Simulation summary

barium manganese oxide BaMnO₃ (space group P6₃mc)
functional: rVV10
unit-cell volume: 137.7 Å³
number of atoms in the cell: 10
volume per atom: 13.77 Å³

chromium tin silicide Cr₆SnSi (space group R-3)
functional: DFT-PBEsol
unit-cell volume (hexagonal axes): 294.6 Å³
number of atoms in the cell: 24